{"compound": "Sr₂MgIn", "space_group": "P4/mmm, tetragonal", "method": "r²SCAN", "interband contribution to ε_2 at 0.5 eV": 106, "interband contribution to ε_2 at 0.75 eV": 42, "interband contribution to ε_2 at 1 eV": 16, "interband contribution to ε_2 at 1.25 eV": 12, "interband contribution to ε_2 at 1.5 eV": 14, "interband contribution to ε_2 at 2 eV": 16}
{"compound": "ScMoO₄F", "space_group": "C2/m, monoclinic", "method": "r²SCAN", "closest Mo–O contact distance [Å]": 1.76, "closest Sc–F contact distance [Å]": 2.03}
{"compound": "CsNa₂Cu₃As₂", "space_group": "R-3m, rhombohedral", "method": "r²SCAN", "main component V_zz of the EFG tensor at As [×10²¹ V/m²]": 1.85, "quadrupole asymmetry parameter for arsenic": 0.00, "magnitude of e²qQ/h at the As site [MHz]": 13.9, "highest zero-field quadrupole resonance frequency of the As nuclei [MHz]": 6.96}
{"compound": "Sc₂MgZrRh₄", "space_group": "R-3m, rhombohedral", "method": "r²SCAN", "400–700 nm absorption cross section per volume of a sphere in water in the small-particle limit [μm²/μm³]": 18, "700–1350 nm absorption cross section per volume of a sphere in water in the small-particle limit [μm²/μm³]": 5.5}
{"compound": "AgO", "space_group": "P21/c", "method": "HSE06 + spin-orbit coupling", "relaxation-time-normalized electrical conductivity of the undoped crystal along its most conductive axis at 600 K [×10¹⁸ per Ω m s]": 0.011, "relaxation-time-normalized electrical conductivity of the undoped crystal along its most conductive axis at 900 K [×10¹⁸ per Ω m s]": 0.30, "σ/τ (no doping, second principal direction, T = 600 K) [×10¹⁸ per Ω m s]": 0.0046, "σ/τ (no doping, second principal direction, T = 900 K) [×10¹⁸ per Ω m s]": 0.12, "smallest eigenvalue of the σ/τ tensor at zero doping and 600 K [×10¹⁸ per Ω m s]": 0.0033, "smallest eigenvalue of the σ/τ tensor at zero doping and 900 K [×10¹⁸ per Ω m s]": 0.085}
{"compound": "Al₈SbAs₇", "space_group": "F-43m, cubic", "method": "r²SCAN", "position of the strongest infrared absorption band [cm^-1]": 352, "integrated intensity of the strongest infrared absorption band [km/mol]": 3724, "IR intensity summed over all modes [km/mol]": 5363, "highest polar LO phonon frequency [cm^-1]": 389}
{"compound": "La₅Gd₃O₁₂", "space_group": "P1, triclinic", "method": "r²SCAN and HSE06", "highest polar LO phonon frequency [cm^-1]": 571}
{"compound": "Mg₃Si₂Te₆", "space_group": "P-31c, trigonal", "method": "r²SCAN", "bulk modulus K [GPa]": 33}
{"compound": "Sr₂AgPtO₆", "space_group": "P2₁/c, monoclinic", "method": "r²SCAN", "vibrational Helmholtz energy A_vib at 50 K [meV per atom]": 51, "vibrational Helmholtz energy A_vib at 100 K [meV per atom]": 48, "vibrational Helmholtz energy A_vib at 200 K [meV per atom]": 35, "vibrational Helmholtz energy A_vib at 298 K [meV per atom]": 13, "vibrational Helmholtz energy A_vib at 600 K [meV per atom]": -93, "vibrational Helmholtz energy A_vib at 1000 K [meV per atom]": -290}
{"compound": "TiPt₂Ga₂", "space_group": "Pmmn, orthorhombic", "method": "r²SCAN", "V/N [Å³/atom]": 16.7}
{"compound": "L12 ScAl3", "space_group": "Pm-3m", "method": "r²SCAN0", "elastic modulus C33 [GPa]": 211, "elastic modulus C44 [GPa]": 85.7, "elastic modulus C66 [GPa]": 85.7}
{"compound": "Tl₂ZrBr₄Cl₂", "space_group": "C2/m, monoclinic", "method": "r²SCAN+rVV10", "3p orbital population per Cl atom (occupied states)": 5.4, "normalized first moment of the occupied Cl 3p projected density of states about the VBM [eV]": -1.88}